formula & space group & system & theory & remark & result \\
\hline
rhombohedral ordered Mg₀.₅Hg₀.₅Te & R3m, No. 160 & - & HSE06 & - & computed band-gap energy 1.0 eV \\
tetragonal Sn₂Pd₄Ba & I4/mcm, No. 140 & - & r²SCAN & - & imaginary part of the dielectric constant due to interband transitions at 3 eV 8.8; imaginary part of the dielectric constant due to interband transitions at 5 eV 5.3 \\
orthorhombic Ga₅As₃S₃ & Pmm2, No. 25 & As_Ga, on the 1a site, fractional coordinates 0, 0, 0 & r²SCAN with HSE06 band edges & further charges may be stable & E_ZPL (hole capture, initial charge 0) 0.87 eV; reorganization energy for hole capture by the q = 0 defect 0.18 eV; average phonon energy ⟨ħω⟩ for hole trapping at a defect of charge 0 26 meV; lower bound on the electron–phonon coupling strength (Huang–Rhys S) for hole capture at defect charge 0 6.9; classical barrier ΔE_b for non-radiative hole capture in the 0 charge state 0.64 eV; PL peak position for radiative hole capture by the 0 charge state 0.69 eV \\
YHf2Ru3 & P4/mmm & gap: HSE06 & an index that was given by hand & with an index that was given by hand & mask ΔBF between two pitches 13.5 nm; thickness for OD 3 at 193 nm 60 nm; dense-line contrast of the mask 93.3 %; Re(ñ) of the film at 193 nm 1.01; thin-film extinction coefficient (k) at λ = 193 nm 1.88 \\
orthorhombic AgV₃ & Cmmm, No. 65 & - & r²SCAN & With all its spins parallel, the crystal lies 2.5 meV per spin above this order in r2SCAN, which is far less than in the model. So its spins don't follow the model, and none of these values can be relied on & paramagnetic Curie temperature θ_p -212 K \\
Ge₀.₆₁₉Si₀.₃₈₁O₂ & P4₂/mnm, No. 136 & random solid solution & HSE06 & - & computed E_g (with SOC) 4.77 eV; computed bandgap bowing coefficient b 1.95 eV \\
monoclinic AlLiP₂S₆ & C2/c, No. 15 & - & r²SCAN+rVV10 & - & upper limit of the phonon spectrum 632 cm-1; maximum ω_LO(Γ) 632 cm-1; ⟨ω_ph⟩ 288 cm-1; Θ_D from the first moment of the phonon DOS 553 K; max. phononic bandgap width 91 cm-1; vibrational energy at 0 K 53.6 meV atom⁻¹ \\
boron subarsenide (B₆As) & - & S_As, optimal growth conditions for forming the defect & r²SCAN with HSE06 band edges & - & formation energy at the VBM for charge state +1 -0.49 eV; formation energy at the VBM for charge state 0 1.47 eV; formation energy at the VBM for charge state -1 4.51 eV \\
orthorhombic ZrS₃ & Cmcm, No. 63 & O_S, 4c site (0, 0.72, 0.25), most favorable growth conditions for this defect & r²SCAN+rVV10 with HSE06 band edges & - & formation energy at the VBM for charge state 0 1.32 eV \\
orthorhombic PdCuBiSe₃ & P2₁2₁2₁, No. 19 & Biᵢ, optimal growth conditions for forming the defect & r²SCAN with HSE06 band edges & - & formation energy at the VBM for charge state +3 0.33 eV \\
Pt3Cu2 & R-3m & - & r²SCAN & - & partial DOS of Pt 5d states at E_F per eV and Pt atom 0.94; partial DOS of Cu 3d states at E_F per eV and Cu atom 0.35 \\
triclinic CrAgOF₄ & P1̄, No. 2 & - & r²SCAN+U & - & magnetization M 0.1 μB per atom \\
tetragonal InCu₂BS₄ & I4̄, No. 82 & - & r²SCAN & - & fixed-lattice el-ph contribution to dE_g/dT at room temperature -0.32 meV/K; constant-volume zero-point band-gap renormalisation -88 meV; vibrational correction to the static bandgap at room temperature without lattice expansion -149 meV \\
orthorhombic CuRh₆Mg₅(001) surface & Immm, No. 71 & film 13.0 angstroms in thickness & WC & - & DOS within ~0.2 eV of E_F 1.129 states/eV per atom \\
orthorhombic AuBiO₃ & Pnma, No. 62 & - & r²SCAN+rVV10 & - & mean Bi Bader volume 17.6 Å³; mean Au Bader volume 17.2 Å³; mean O Bader volume 12.5 Å³ \\
ScRhPt2 & P4/mmm & -2% uniaxial strain along [100] & OFR2 & - & DOS within ~0.2 eV of E_F 0.817 states/eV per atom; Fermi velocity averaged over the Fermi surface 4.349 10⁵ m/s; strain energy E_s 4.336 meV atom⁻¹; uniaxial tensile stress (negative in compression) -4.291 GPa \\
monoclinic K₃TbP₂O₈ & P2₁/m, No. 11 & - & r²SCAN & - & shear modulus μ 34 GPa; modulus of elasticity 86 GPa \\
tetragonal MnK₂GeTe₄ & I4̄2m, No. 121 & - & r²SCAN+rVV10 & - & computed min. direct gap 0.84 eV; computed E_g (with SOC) 0.60 eV \\
YScO₃(001)/Cu₃VSe₄(110) interface, lattice match 2 & - & - & r²SCAN+rVV10 & - & work of separation per unit area 0.993 J m-2; minimum interfacial distance 1.88 Å; interfacial dipole shift 0.0195 eV \\
monoclinic SnKCsSe₂S & C2/m, No. 12 & - & r²SCAN+rVV10 & - & volume 35 Å³/atom \\
rhombohedral Am₃Mg₂Sb₃O₁₄ & R3̄m, No. 166 & - & r²SCAN & - & average partial charge on magnesium by Bader partitioning 1.78 e; average partial charge on americium by Bader partitioning 2.11 e; average partial charge on antimony by Bader partitioning 3.08 e; average partial charge on oxygen by Bader partitioning -1.37 e \\
triclinic Ni₄MgNa₄O₁₀ & P1, No. 1 & - & r²SCAN+U shifted to the HSE06 gap & - & computed onset energy in excess of the band gap E_g 0.19 eV; direct optical absorption onset E_onset at 10 μm⁻¹ 2.40 eV; coefficient of direct absorption for 589 nm light 1.4 per μm; ideal solar cell efficiency for a 0.5 μm thick absorber with direct absorption only 19.6 % \\
tetragonal Pd₂VNb & P4/mmm, No. 123 & - & r²SCAN & - & maximum ρλ over the transport axes 14.9 ×10⁻¹⁶ Ω m² \\
Sr2PdZn4Ge3 & P-4m2 & - & r²SCAN & - & magnitude of e²qQ/h at the Pd site 128 MHz; highest nuclear quadrupole resonance frequency of palladium 38.3 MHz \\